r²SCAN+rVV10 predicts that GeTe2 (germanium ditelluride) [Ibam, orthorhombic] has a small-sphere absorption in water over the 400–700 nm range of 10 μm²/μm³ and a small-sphere absorption in water over the 700–1350 nm range of 3.5 μm²/μm³.
r2SCAN predicts that VNiRuIr [Pmmm] has a small-sphere absorption in water over the 400–700 nm range of 6.4 μm²/μm³ and a small-sphere absorption in water over the 700–1350 nm range of 2.0 μm²/μm³.
r2SCAN predicts that HfSb [Cmcm, orthorhombic] has a small-sphere absorption in water over the 400–700 nm range of 12 μm²/μm³ and a small-sphere absorption in water over the 700–1350 nm range of 4.2 μm²/μm³.
r2SCAN gives La2Cu3Si [Fmmm, orthorhombic] a small-sphere absorption in water over the 400–700 nm range of 24 μm²/μm³ and a small-sphere absorption in water over the 700–1350 nm range of 5.6 μm²/μm³.
r2SCAN gives Ta3SiC2 [P6_3/mmc, hexagonal] a small-sphere absorption in water over the 400–700 nm range of 15 μm²/μm³ and a small-sphere absorption in water over the 700–1350 nm range of 4.6 μm²/μm³.
r2SCAN gives MoNiPd [Imm2] a small-sphere absorption in water over the 400–700 nm range of 7.5 μm²/μm³ and a small-sphere absorption in water over the 700–1350 nm range of 3.3 μm²/μm³.
r2SCAN predicts that Ba3Pd4Sn4 [Immm] has a small-sphere absorption in water over the 400–700 nm range of 35 μm²/μm³ and a small-sphere absorption in water over the 700–1350 nm range of 6.1 μm²/μm³.
r2SCAN predicts that Yb2CdGe2 [P4/mbm, tetragonal] has a small-sphere absorption in water over the 400–700 nm range of 16 μm²/μm³ and a small-sphere absorption in water over the 700–1350 nm range of 7.7 μm²/μm³.
r2SCAN predicts that Am (americium) [P6_3/mmc, hexagonal] has a small-sphere absorption in water over the 400–700 nm range of 16 μm²/μm³ and a small-sphere absorption in water over the 700–1350 nm range of 5.3 μm²/μm³.
r2SCAN gives ScZr2Al [P4/mmm] a small-sphere absorption in water over the 400–700 nm range of 17 μm²/μm³ and a small-sphere absorption in water over the 700–1350 nm range of 4.1 μm²/μm³.
r2SCAN gives Ca2MgAl [Fm-3m, cubic] a small-sphere absorption in water over the 400–700 nm range of 21 μm²/μm³ and a small-sphere absorption in water over the 700–1350 nm range of 8.6 μm²/μm³.
r2SCAN predicts that Yb2Cu2Al [Immm, orthorhombic] has a small-sphere absorption in water over the 400–700 nm range of 26 μm²/μm³ and a small-sphere absorption in water over the 700–1350 nm range of 3.7 μm²/μm³.